ScMn₆GaSn₅ (P6̄m2) by DFT (PBE) -> cell volume 221.4 Å³, number of atoms in the cell 13
MgBe₂O₃ (Imm2) by HSEsol -> cell volume (Z = 2) 97.32 Å³, volume per atom 8.110 Å³
TaGa₂Co (F222) by MACE-MPA-0 (machine-learned potential) -> cell volume (Z = 4) 232.8 Å³, volume per atom 14.55 Å³
YSc₃O₆ (R3̄) by DFT (PBEsol) -> cell volume (hexagonal axes) 390.1 Å³, number of formula units Z 3, volume per atom 13.00 Å³
Ba2LaCoO6 (Fm-3m) by GAM -> cell volume (Z = 4) 617.3 Å³
Pd₂CuZn₅ (I4/mmm) by MACE-MPA-0 (machine-learned potential) -> cell volume (16 atoms) 224.8 Å³, volume per atom 14.05 Å³
SrV₂PdSe₈ (P3̄) by PET-MAD-S 1.6 (machine-learned potential) -> cell volume 296.7 Å³, number of formula units Z 1
ferroelectric orthorhombic HfO₂ by DFT (PBEsol) -> cell volume 130.6 Å³, number of formula units Z 4, volume per atom 10.88 Å³